Computed values

formula; case; theory; E_vac − E_VBM [eV]
K2NiF4-type Ba2ZrO4(0 0 1) slab; terminated by O over Ba, from the bulk band edges; HSE06; 4.61